DFT results

Y4CaSe5 (I4/m) | HSE06 | computed band gap: 0.00 eV